Simulation summary

Task: estimate the r2SCAN result for the SnF$_{3}$ (210) surface (space group Fm$\bar{3}$m, no. 225) (remark: perhaps lowered by a distortion).
Answer: surface energy 0.14 J/m²

Task: estimate the r2SCAN result for the ErNiSn (001) surface (space group Pnma, no. 62) (terminated by Er over NiSn).
Answer: surface energy 1.56 J/m²

Q: What does HSE06 give for the (001) surface of VMo4 (space group C2/m) (8.0 Å film) (remark: doubtful: it includes the strain energy of another functional's geometry)?
A: The surface energy is 3.52 J/m².

Q: What does r2SCAN give for the Pu$_{2}$Pd$_{2}$In (100) surface (space group P4/mbm, no. 127) (d$_{slab}$ = 3.7 Å) (remark: not the ground state; doubtful: it includes the strain energy of another functional's geometry)?
A: The surface energy is 1.18 J/m².

Q: What does r2SCAN give for the Lu$_{3}$MgZrN$_{5}$ (201) surface (space group Cm, no. 8)?
A: The surface energy is 1.29 J/m².

Task: estimate the r2SCAN+rVV10 result for the orthorhombic SiP (023) surface (space group Cmc2$_{1}$, no. 36) (remark: may be polar).
Answer: surface energy 0.55 J/m²

Task: estimate the r2SCAN+rVV10 result for the IrTeSe (301) surface (space group Pnma, no. 62) (remark: may be polar).
Answer: surface energy 0.86 J/m²

Q: What does HSE06 give for the LaTiGe (100) surface (space group P4/nmm, no. 129) (d$_{slab}$ = 8.2 Å) (remark: doubtful: it includes the strain energy of another functional's geometry)?
A: The surface energy is 1.21 J/m².

Task: estimate the r2SCAN result for the AlTaO$_{4}$ (001) surface (space group C2/m, no. 12) (terminated by 2 O over Al).
Answer: surface energy 0.94 J/m²

Q: What does r2SCAN give for the MnCoZn$_{2}$ (001) surface (space group Immm, no. 71)?
A: The surface energy is 1.84 J/m².

Task: estimate the r2SCAN+U result for the (01-12) surface of BaNiF6 (space group R-3m) (ending in F over 2 F).
Answer: surface energy 0.58 J/m²

Q: What does r2SCAN+rVV10 give for the B$_{2}$SO$_{6}$ (010) surface (space group P2$_{1}$/c, no. 14)?
A: The surface energy is 0.30 J/m².